Calculated properties

* MgCdZn$_{2}$S$_{4}$ in No. 121: DFT (PBEsol) elastic Debye temperature 301.9 K
* HfPdGe in No. 62: PET-OMat-S+D3(BJ) (machine-learned potential) elastic Debye temperature 330.9 K